| formula | space group | functional | result |
|---|---|---|---|
| TiNiAl2 | Cmcm | DFT (LDA) | volume of the unit cell 221.7 Å³; number of formula units Z 4 |
| layered perovskite K2SrTa2O7 | - | SCAN+rVV10 | volume of the unit cell 340.2 Å³; number of atoms in the cell 24 |
| FrCs3Br4 | Cmmm | DFT (PBEsol) | volume of the unit cell (Z = 2) 756.6 Å³ |
| willemite-II Si3N4 | - | DFT (PBE) | volume of the unit cell (28 atoms) 273.3 Å³; volume per atom 9.761 Å³ |
| Ag2HgGeSe2S2 | P1 | r2SCAN+rVV10 | volume of the unit cell 191.0 Å³; number of atoms in the cell 8 |
| YNiAl | P-62m | DFT (r2SCAN) | volume of the unit cell (Z = 3) 162.5 Å³; volume per atom 18.05 Å³ |
| La3NTe3 | Pnma | hybrid DFT (HSE06) | volume of the unit cell 884.0 Å³; number of formula units Z 4; volume per atom 31.57 Å³ |
| AgAu2Al | P63/mmc | HISS+SOC | volume of the unit cell 141.8 Å³; number of atoms in the cell 8 |
| TiV3S8 | Immm | DFT (LDA) | volume of the unit cell (Z = 2) 404.3 Å³; volume per atom 16.85 Å³ |
| AgBiSeBr2 | Pnma | HSE06+D3 | volume of the unit cell 521.8 Å³; number of atoms in the cell 20 |
| CuSn2 | Fm-3m | DFT (PBEsol) | volume of the unit cell (12 atoms) 261.1 Å³ |
| Ti2Cu3Ag | P-6m2 | optB88-vdW | volume of the unit cell (Z = 1) 85.74 Å³; volume per atom 14.29 Å³ |
| Ti6Ru2ZnCd3 | I4mm | DFT (r2SCAN) | volume of the unit cell (24 atoms) 398.2 Å³ |
| Ra4Nb6O13 | I4mm | DFT (r2SCAN) | volume of the unit cell 676.7 Å³; number of formula units Z 2; volume per atom 14.71 Å³ |
| Ta5W3 | P4/mmm | DFT (PBEsol) | volume of the unit cell 134.6 Å³; number of atoms in the cell 8 |
| In2Ga2P3As | Amm2 | DFT (PBEsol) | volume of the unit cell 372.5 Å³; number of formula units Z 2 |
| Zr4PdPtSi4 | C2/m | DFT (PBEsol) | volume of the unit cell 332.5 Å³; number of atoms in the cell 20 |
| Y2CoP3 | P6/mmm | DFT (PBE) | volume of the unit cell (Z = 2) 212.4 Å³ |
| InSbO2 | R-3m | DFT (r2SCAN) | volume of the unit cell (hexagonal axes) 192.0 Å³; number of formula units Z 3 |
| AlCu2InO4 | P-3m1 | MACE-MPA-0 (machine-learned potential) | volume of the unit cell (8 atoms) 98.16 Å³; volume per atom 12.27 Å³ |
| LiYTe2 | R-3m | PET-OMAD-S (machine-learned potential) | volume of the unit cell (hexagonal axes) 330.1 Å³; number of formula units Z 3 |
| GeH3Br | P2_1/c | r2SCAN+D4 | volume of the unit cell 350.6 Å³; number of atoms in the cell 20; volume per atom 17.53 Å³ |
| ScInN2 | P4/mmm | RPBE | volume of the unit cell (4 atoms) 50.08 Å³; volume per atom 12.52 Å³ |
| WTa3N4 | P-3m1 | PET-OMAD-S (machine-learned potential) | volume of the unit cell 83.79 Å³; number of atoms in the cell 8 |